When Y2NiPt4Al3 (space group P-4m2) is calculated with r²SCAN, the R(450 nm) is 51 %, the R(550 nm) is 58 %, the R(633 nm) is 61 % and the R(650 nm) is 62 %.

We ran r2SCAN+rVV10 on BaPa2Se5 (space group I4/mcm) and found that its mean Bader charge on barium atoms is 1.48 e, its mean Bader charge on protactinium atoms is 1.99 e and its mean Bader charge on selenium atoms is -1.09 e.